{"compound": "chalcopyrite zinc germanium arsenide", "method": "PET-OMat-S (machine-learned potential)", "unit cell volume [Å³]": 376.9, "number of atoms in the cell": 16, "volume per atom [Å³]": 23.55}
{"compound": "triclinic Cd2SiGeP3Sb", "space_group": "P1, triclinic", "method": "PET-MAD-S 1.6+D3(BJ) (machine-learned potential)", "unit cell volume [Å³]": 187.4, "number of formula units Z": 1}
{"compound": "WMo", "space_group": "Cmmm", "method": "EAM (force field)", "unit cell volume [Å³]": 63.38, "number of atoms in the cell": 4}
{"compound": "trigonal GeSi10C5", "space_group": "P3m1, trigonal", "method": "DFT-PBEsol", "unit cell volume (Z = 1) [Å³]": 228.6}
{"compound": "rhombohedral Ge2Si3", "space_group": "R3m, rhombohedral", "method": "DFT (r2SCAN)", "unit cell volume (hexagonal axes) [Å³]": 634.5, "number of formula units Z": 6}
{"compound": "chalcopyrite AgInSe2", "space_group": "I-42d", "method": "DFT-PBEsol", "unit cell volume [Å³]": 436.9, "number of atoms in the cell": 16, "volume per atom [Å³]": 27.31}
{"compound": "In3GaO6", "space_group": "Pmmn", "method": "DFT (r2SCAN)", "unit cell volume [Å³]": 248.4, "number of formula units Z": 2, "volume per atom [Å³]": 12.42}
{"compound": "rhombohedral Ga5N4Sb", "space_group": "R3m, rhombohedral", "method": "DFT (r2SCAN)", "unit cell volume (hexagonal axes) [Å³]": 437.1, "number of atoms in the cell": 30}
{"compound": "monoclinic SnGeTe2", "space_group": "Pm, monoclinic", "method": "B1WC", "unit cell volume (4 atoms) [Å³]": 116.1}
{"compound": "SbPS4", "space_group": "P-1", "method": "r²SCAN+D4", "unit cell volume (Z = 2) [Å³]": 293.6, "volume per atom [Å³]": 24.47}
{"compound": "trigonal HgPbS2", "space_group": "P3m1, trigonal", "method": "DFT (r2SCAN)", "unit cell volume [Å³]": 122.2, "number of atoms in the cell": 4}
{"compound": "ScRhSi", "space_group": "P-62m", "method": "DFT (r2SCAN)", "unit cell volume (Z = 3) [Å³]": 141.1}
{"compound": "K2NiO2", "space_group": "I4/mmm", "method": "LDA+U", "unit cell volume [Å³]": 180.7, "number of formula units Z": 2}
{"compound": "BeSiN2", "space_group": "P3m1", "method": "DFT-PBEsol", "unit cell volume (Z = 1) [Å³]": 33.67, "volume per atom [Å³]": 8.416}
{"compound": "CrF2", "space_group": "P42/mnm", "method": "DFT (r2SCAN)", "unit cell volume (6 atoms) [Å³]": 82.98, "volume per atom [Å³]": 13.83}
{"compound": "orthorhombic BiSnCu2Au2", "space_group": "Cmcm, orthorhombic", "method": "DFT-PBEsol", "unit cell volume [Å³]": 449.0, "number of formula units Z": 4}